DFT results

Formula	Symmetry	Method	Reflectance at a wavelength of 450 nm [%]	Reflectance at a wavelength of 550 nm [%]	Reflectance at a wavelength of 633 nm [%]	Reflectance at a wavelength of 650 nm [%]
ordered Zr0.2Ti0.8Ru	P4/mmm	r²SCAN	63	58	58	58
Mn2ZrAl intermetallic	Fm-3m	r²SCAN	40	45	58	60
SrGa2Al3 intermetallic	C2/m	r²SCAN	66	65	65	65
NbZn15 intermetallic	P-6m2	r²SCAN	71	68	68	69
NiCu5 intermetallic	Amm2	r²SCAN	61	65	68	69
Sr2PtAu3Sn4	P-4m2	r²SCAN	45	57	59	59
PtZn2Ga8 intermetallic	C2/m	r²SCAN	71	71	70	70
hexagonal vanadium disilicide	-	r²SCAN	44	50	51	52